r²SCAN+U predicts that CoPd2F9 (C2) (remark: has imaginary modes) has a wavenumber of the most imaginary phonon mode of -130 1/cm. vdW-DF-C09 predicts that wolframite-type scandium orthotantalate (P2/c) (+1.2% uniaxial strain parallel to [010]) (remark: doubtful) has an electron effective mass of 3.25 m₀. r²SCAN+rVV10 predicts that SiC(111)B (F-43m) with a B6P(0001) (R-3m) overlayer, lattice match 2 has a separation work of 5.30 J/m², a shortest film–substrate distance of 1.62 angstrom and an interface dipole potential of -0.316 eV. r²SCAN shifted to the HSE06 gap gives KAlGe3O8 (Cm) a principal refractive index at 589 nm (axis close to the bc-plane normal) of 1.80, a principal refractive index at 589 nm (axis inclined 10° to c) of 1.81 and a refractive index along the b axis at 589 nm of 1.85. r²SCAN+rVV10 predicts that PbYAuO5 (P212121) (non-spin-polarized) has an enthalpy of formation of -1.7 eV/atom. r2SCAN predicts that SrLa2MgRh (P4/mmm) has an enthalpy of formation of -0.3 eV/atom. r2SCAN predicts that Pd3Au2B (Immm) has a mean atomic volume of 15 Å³/atom. r2SCAN predicts that Sc2O2S (scandium oxysulphide) (P-3m1) has a lowest q = 0 optical phonon frequency ν_opt (minus sign if imaginary) of 197.2 1/cm, a directionally averaged lattice thermal conductivity κL at room temperature of 15.61 W/m·K, a κph(300 K) perpendicular to the c axis of 17.38 W/m·K, a κL along the c axis at room temperature of 12.06 W/m·K and an isotropic average of the lattice thermal conductivity tensor at room temperature in the absence of isotopic disorder of 15.75 W/m·K.